First-principles data

* BGaN2 [P3m1, trigonal]: SCAN harmonic average of the effective mass of holes over crystal directions 0.664 m0
* N [P6_3/mmc, hexagonal], under 1 GPa: rev-vdW-DF2 (remark: doubtful) harmonic average of the effective mass of holes over crystal directions 2.696 m0